{"formula": "NdCoSi3", "sg": "I4mm, tetragonal", "xc": "r2SCAN", "remark": "4f moments left out", "net magnetic moment [μB per formula unit]": 0.00}
{"formula": "CuMg14ZnO16", "sg": "Cmmm", "xc": "r2SCAN+U", "remark": "the magnetic order is undecided", "magnetic moment per formula unit [μB]": 1.00}
{"formula": "CsHf2Zr4As3Te6", "sg": "C2/m, monoclinic", "xc": "r2SCAN", "magnetic moment [μB/formula unit]": 0.00}
{"formula": "Ag2SiF6", "sg": "Fm-3m", "xc": "HSE06", "net moment per formula unit [μB]": 0.00}
{"formula": "Ho4GeSi3", "sg": "Pmm2", "xc": "r2SCAN", "remark": "4f moments left out", "total spin moment [μB/formula unit]": 0.00}
{"formula": "CaYH5", "sg": "P4/mmm, tetragonal", "xc": "r2SCANh", "magnetic moment [μB per formula unit]": 0.00}
{"formula": "La3MgCo8", "sg": "P3m1, trigonal", "xc": "r2SCAN", "magnetic moment [μB per formula unit]": 0.00}
{"formula": "Ba3InN3", "sg": "P63/m", "xc": "r2SCAN", "magnetic moment [μB/formula unit]": 0.00}